Computed values

Within r²SCAN + spin-orbit coupling, Zn₄Ni₁₅Cr (P4/mmm) is found to have a spin magnetization of 0.21 T.
ZnMgSr₂N (P4/mmm) was studied in PBEsol, where its formation energy per atom equals -0.35 eV per atom.
Within HSE06 + spin-orbit coupling, mobile holes (h⁺) in In₃AsP₂ (Cc) is found to have a Seebeck coefficient α for a doping density of 1e+18/cm³ at room temperature of 466 uV/K, a Seebeck coefficient α for a doping density of 1e+19/cm³ at room temperature of 274 uV/K, a Seebeck coefficient α for a doping density of 1e+20/cm³ at room temperature of 121 uV/K and a Seebeck coefficient α for a doping density of 1e+21/cm³ at room temperature of 45 uV/K.
Within optB86b-vdW, ZnAl₂GeO₆ (R3) is found to have a volume of 9.3 Å³/atom.
Within r2SCAN, Be2Ge2AsP3 (C2) is found to have a mean linear expansion coefficient α at 100 K of 1.1 ppm/°C, a mean linear expansion coefficient α at 200 K of 3.8 ppm/°C, a mean linear expansion coefficient α at room temperature of 5.4 ppm/°C, a mean linear expansion coefficient α at 400 K of 6.2 ppm/°C, a mean linear expansion coefficient α at 500 K of 6.7 ppm/°C and a mean linear expansion coefficient α at 700 K of 7.1 ppm/°C.
Ag₆Ba₄F₁₉ (I23) was studied in r2SCAN, where its volume equals 15.8 Å³/atom.
Within r²SCAN+rVV10 and r²SCAN, K₂C₆O₄Br₂·2H₂O (P2₁/c) is found to have a hole Fröhlich parameter αh of 7.93 and an average energy of the polar longitudinal-optic modes of 31 meV.
Ni₄CaC (P6/mmm) was studied in r2SCAN, where its ρλ along the worst axis equals 28.1 ×10⁻¹⁶ Ω m².